Calculated properties

DFT-PBEsol run on monoclinic Mn4CoIr7 in C2, monoclinic (remark: not the ground state; doubtful) finished: magnetic moment = 4.08 μB/formula unit
DFT-PBEsol run on tetragonal UNi2Si2 in I4/mmm, tetragonal finished: total spin moment per formula unit = 0.00 μB
DFT-r2SCAN run on tetragonal Y3Cu2O6 in I4/mmm, tetragonal finished: net magnetic moment = 0.00 μB per formula unit
r2SCAN+rVV10 run on orthorhombic Lu2S3 (lutetium sulfide) in Pnma, orthorhombic finished: net moment = 0.00 μB/formula unit
DFT-r2SCAN run on monoclinic Y2Mo4O15 in P21/c, monoclinic finished: magnetic moment = 0.00 μB per formula unit
DFT-r2SCAN run on rhombohedral RbGeH3 (germylrubidium) in R3m, rhombohedral finished: total spin moment = 0.00 μB/formula unit
r2SCAN0 run on BaRhHf7O16 in R3 finished: total spin moment = 3.0 μB per formula unit
DFT-PBEsol run on tetragonal RbMnP in P4/nmm, tetragonal (remark: other calculations of this phase find no net moment) finished: magnetic moment per formula unit = 1.67 μB
r2SCAN+D4 run on triclinic Si3Br2Cl5 in P-1, triclinic finished: net moment = 0.00 μB per formula unit
DFT-r2SCAN run on Fe2Pt2Pd5 in C2/m finished: magnetic moment = 8.82 μB/formula unit
revPBE run on rhombohedral Li2TaOsO6 in R3, rhombohedral (remark: other calculations of this phase find no net moment) finished: total magnetic moment per formula unit = 2.55 μB
DFT-r2SCAN run on tetragonal ScIn3 in I4/mmm, tetragonal finished: total spin moment = 0.00 μB per formula unit
r2SCAN+rVV10 run on CsInSn2Br6 in Pmc21 finished: magnetic moment = 0.00 μB/formula unit
DFT-r2SCAN run on cubic SrGeO3 (strontium germanate) in Pm-3m, cubic finished: net magnetic moment = 0.00 μB/formula unit
DFT-r2SCAN run on tetragonal LiThAu in P4/nmm, tetragonal finished: net magnetic moment per formula unit = 0.00 μB
r2SCAN+rVV10 run on SnF3 in P6/mmm finished: total spin moment = 0.00 μB/formula unit